Computed values

compound & symmetry & case & theory & remark & result \\
\hline
HfZn2Ga5 & C2/m & - & r2SCAN meta-GGA & - & width of hyperbolic range 0.00 eV; mean interband ε2 from 800 to 2500 nm 49 \\
HfAg2Br4Cl2 & C2/m & - & DFT-LDA & - & volume 25 Å³/atom \\
Bi4SnIn6 & P-6m2 & - & r²SCAN+rVV10 & - & states at the Fermi level 0.44 per eV per atom \\
TaCo2B4 & Immm & - & PET-OMat-S (machine-learned potential) & - & lowest optical phonon at the zone centre (negative if imaginary) 160.0 cm⁻¹ \\
Ga2IrZr2 & P4/mbm & - & r2SCAN meta-GGA & - & field gradient Vzz (Zr) -5.61 ×10²¹ V/m²; field gradient's asymmetry (Zr) 0.53; quadrupole coupling size (Zr) 23.9 MHz; highest NQR line (Zr) 6.83 MHz; field gradient Vzz (Ga) 2.38 ×10²¹ V/m²; field gradient's asymmetry (Ga) 0.08 \\
CdAgNaGeO4 & I-4 & in the NaAgCdPbO4 lattice & r2SCAN meta-GGA & - & lowest optical phonon at the zone centre (negative if imaginary) 37.64 cm⁻¹ \\
Nb4CTe5 & C2/m & - & r2SCAN meta-GGA & - & mean interband ε2 from 800 to 2500 nm 21 \\
HSO3F & P212121 & - & r²SCAN+rVV10 and r²SCAN & signs depend on the cell's orientation & piezoelectric stress coefficient (e14) 0.01 C/m²; piezoelectric stress coefficient (e25) -0.01 C/m²; piezoelectric stress coefficient (e36) 0.00 C/m² \\